DFT results

Task: estimate the r2SCAN+rVV10 result for R-3m PdCoO2(01-12) on Fm-3m Pt(110), fit 3.
Answer: work of separation 2.45 J/m², shortest distance across 2.04 Å and contact potential -0.232 eV

Q: What does SevenNet-0 (machine-learned potential) give for Ir3CuAl3 (R3m)?
A: The shear modulus (Hill average) is 45.77 GPa, the Young's modulus (Hill average) is 127.5 GPa, the elastic constant C11 is 250.1 GPa, the elastic constant C12 is 160.1 GPa, the elastic constant C13 is 158.8 GPa and the elastic constant C33 is 340.1 GPa.

Task: estimate the DFT-HSE06 result for BaCoRuO5 (P-1).
Answer: calculated least direct gap 2.14 eV

Task: estimate the DFT-r2SCAN result for Mo2CSi (P63/mmc).
Answer: lowest optical phonon at the zone centre (negative if imaginary) 83.66 cm⁻¹

Q: What does DFT-PBEsol give for the (100) facet of Tb2Co2Al (Immm) (thickness t = 8.1 Å)?
A: The calculated band gap is 0.00 eV.

Task: estimate the DFT-PBEsol result for IrRh2Ga3 (P4/mmm).
Answer: formation energy -0.61 eV/atom

Q: What does DFT-r2SCAN give for TlInO3 (R-3)?
A: The calculated band gap is 0.40 eV.

Task: estimate the r2SCAN+rVV10 result for LaY2Se3 (Immm).
Answer: volume 25.1 Å³/atom

Task: estimate the r2SCAN with HSE06 band edges result for an antimony atom occupying a molybdenum lattice site (SbMo) in MoO3 (Pna21).
Answer: zero phonon line (electron capture at charge 0) 2.00 eV, relaxation energy (electron capture at charge 0) 1.11 eV, mean phonon energy (electron capture at charge 0) 50 meV, lower bound on the Huang Rhys factor (electron capture at charge 0) 22.1, classical barrier to nonradiative capture (electron capture at charge 0) 0.18 eV and emission peak if radiative (electron capture at charge 0) 0.89 eV

Q: What does r2SCAN with HSE06 band edges give for a lithium atom occupying a zinc lattice site (LiZn) in YZnPO (R-3m)?
A: The transition level above valence band (0/-1) is 0.02 eV and the transition level below conduction band (0/-1) is 2.02 eV.

Q: What does DFT-r2SCAN give for NaOsF6 (Fm-3m)?
A: The field gradient Vzz (Na) is 0.00 ×10²¹ V/m², the field gradient Vzz (F) is 14.5 ×10²¹ V/m² and the field gradient's asymmetry (F) is 0.00.

Q: What does r2SCAN+rVV10 give for Fr3PtH5 (P4/mbm)?
A: The formation energy is -0.40 eV/atom.